- Ti8C5O3 [No. 166]: r²SCAN shear modulus 172 GPa, Young's modulus 419 GPa, Poisson ratio 0.22, density 5.10 g/cm³, hydrostatic bulk modulus 250 GPa, universal anisotropy index 0.01